Task: estimate the AM05 result for L10 PtCo.
Answer: volume of the conventional unit cell (2 atoms) 25.71 Å³